DFT results

compound, symmetry, theory, result
rhombohedral BaMn3(CO3)4, R32, r2SCAN+U, mean spins with what they induce (Mn) 5 μB
TiIBr2, Amm2, r2SCAN+U+rVV10, mean spins with what they induce (Ti) 1 μB